Calculated properties

## Hf3ZrN2 (space group Amm2), on the lattice of ZrTi3N2
r2SCAN+D3(BJ) results
electronic density of states near the Fermi level (within about 0.2 eV): 0.394 states/eV per atom

## Ba3MgO (space group Pm-3m), -1% biaxial strain in the (001) plane
GGA-PBEsol results
electronic density of states near the Fermi level (within about 0.2 eV): 1.000 states/eV per atom
E(ε) − E(0): 0.557 meV per atom
average in-plane stress (tensile positive): -0.303 GPa